Simulation summary

compound & space group & method & result \\
\hline
HfNb$_{2}$N$_{3}$ & P-3m1, trigonal & PW91 & unit cell volume 66.65 Å³; number of formula units Z 1 \\
NiTeO$_{4}$ & I4$_{1}$md, tetragonal & PBE+U & unit cell volume 276.5 Å³; number of formula units Z 4; volume per atom 11.52 Å³ \\
BiSb$_{3}$Te$_{6}$ & R3m, rhombohedral & LDA & cell volume V (hexagonal axes) 954.1 Å³; number of formula units Z 3 \\
SnTe$_{3}$ & P4/mmm, tetragonal & PET-OMAD-S (machine-learned potential) & unit cell volume 124.2 Å³; number of atoms in the cell 4 \\